{"compound": "YAg6Al6", "space_group": "Immm", "method": "DFT-r2SCAN", "E_above_hull [meV/atom]": 8, "cohesive energy [eV/atom]": 3.49, "density of states at the Fermi level [per eV per atom]": 0.27, "bare electronic specific heat coefficient γ [mJ/(mol K²)]": 8.3, "D_calc [g/cc]": 6.62}
{"compound": "V2CrPd6", "space_group": "Fmmm", "method": "DFT-r2SCAN", "E_above_hull [meV/atom]": 15, "cohesive energy [eV/atom]": 4.41, "density of states at the Fermi level [per eV per atom]": 0.67, "bare electronic specific heat coefficient γ [mJ/(mol K²)]": 14.13, "D_calc [g/cc]": 10.02}
{"compound": "CrIr2Pd", "space_group": "R-3m", "method": "DFT-r2SCAN", "E_above_hull [meV/atom]": 109, "cohesive energy [eV/atom]": 5.57, "density of states at the Fermi level [per eV per atom]": 0.84, "bare electronic specific heat coefficient γ [mJ/(mol K²)]": 7.92, "D_calc [g/cc]": 16.03, "ΔE_f with SOC [eV/atom]": -0.114}
{"compound": "DyAuIn", "space_group": "P-62m", "method": "DFT-r2SCAN", "remark": "4f levels left out", "E_above_hull [meV/atom]": 0.0, "density of states at the Fermi level [per eV per atom]": 0.33, "bare electronic specific heat coefficient γ [mJ/(mol K²)]": 2.37, "D_calc [g/cc]": 11.63, "ΔE_f with SOC [eV/atom]": -0.882}
{"compound": "Pt6PdLa2B", "space_group": "R-3m", "method": "DFT-r2SCAN", "E_above_hull [meV/atom]": 71, "cohesive energy [eV/atom]": 6.09, "density of states at the Fermi level [per eV per atom]": 0.70, "bare electronic specific heat coefficient γ [mJ/(mol K²)]": 16.4, "D_calc [g/cc]": 13.85, "ΔE_f with SOC [eV/atom]": -0.832}
{"compound": "CoIr", "space_group": "Pnma", "method": "DFT-r2SCAN", "E_above_hull [meV/atom]": 49, "cohesive energy [eV/atom]": 5.88, "density of states at the Fermi level [per eV per atom]": 1.09, "bare electronic specific heat coefficient γ [mJ/(mol K²)]": 5.14, "D_calc [g/cc]": 16.51, "ΔE_f with SOC [eV/atom]": 0.039}
{"compound": "GaCrMo2", "space_group": "Ama2", "method": "DFT-r2SCAN", "E_above_hull [meV/atom]": 99, "cohesive energy [eV/atom]": 4.45, "density of states at the Fermi level [per eV per atom]": 0.57, "bare electronic specific heat coefficient γ [mJ/(mol K²)]": 5.32, "D_calc [g/cc]": 9.09}
{"compound": "Y6PtSe4", "space_group": "Cmcm", "method": "DFT-r2SCAN", "E_above_hull [meV/atom]": 18, "cohesive energy [eV/atom]": 5.42, "density of states at the Fermi level [per eV per atom]": 0.41, "bare electronic specific heat coefficient γ [mJ/(mol K²)]": 10.6, "D_calc [g/cc]": 6.33, "ΔE_f with SOC [eV/atom]": -1.738}